DFT results

beta′-molybdenum trioxide
functional: DFT (r2SCAN)
cell volume (Z = 8): 428.8 Å³

Co3Pd [P6_3/mmc, hexagonal]
functional: DFT (PBEsol)
cell volume: 92.66 Å³
number of formula units Z: 2